r2SCAN+rVV10 run on CuHo₂Sb₄ (No. 49) finished: volume of the unit cell (Z = 2) = 342.2 Å³
HSE06 run on CsZn₂BO₃F₂ (No. 155) finished: unit cell volume (hexagonal axes, Z = 3) = 496.5 Å³, volume per atom = 18.39 Å³